LaScSb (I4/mmm); DFT-PBEsol; ΔHf: -0.91 eV per atom
NbTiRu2O8 (P2/m); DFT-PBEsol; ΔHf: -1.99 eV per atom
LiCa3NbN4 (P-1); DFT-r2SCAN; ΔHf: -1.22 eV per atom
TlLuSe₂ (R3̄m, no. 166); r²SCAN+rVV10; ΔHf: -1.55 eV per atom
InBNAs (R3m, no. 160); DFT-PBEsol; ΔHf: -0.13 eV per atom
Ti₄MoGeB₂ (I4/mcm, no. 140); DFT-r2SCAN; ΔHf: -0.74 eV per atom
LiMgPt₂ (P6₃/mmc, no. 194); DFT-PBE; ΔHf: -0.55 eV per atom
LuOF (P4/nmm, no. 129); DFT-HSE06; ΔHf: -3.87 eV per atom